Task: estimate the rev-vdW-DF2 result for tin cadmium oxide (Sn3CdO4) [P4mm].
Answer: volume of the unit cell (8 atoms) 151.5 Å³

Task: estimate the r²SCAN+U result for Fe2O3 [P-1].
Answer: volume of the unit cell 438.8 Å³, number of atoms in the cell 40 and volume per atom 10.97 Å³